Computed values

crystal & space group & theory & remark & result \\
\hline
Cu$_{4}$Zn$_{2}$Ir & R3m & PET-OMat-S (machine-learned potential) & - & bulk modulus 137 GPa \\
MgSc$_{4}$Si$_{2}$ & P31m & DFT (r2SCAN) & the magnetic order is undecided & largest atomic moment 0.89 μB; magnetisation 0.10 T; size of the spin polarisation at Fermi level 4 % \\